Computed values

CoGeAs (P21/c) by DFT (r2SCAN) (remark: the magnetic order is undecided) => maximum on-site magnetic moment 0.47 Bohr magnetons, saturation magnetisation μ_0M_s 0.00 T, absolute value of the spin polarization at EF 0.0 %, FM stabilisation energy against the most favourable competing order -0.2 meV per magnetic atom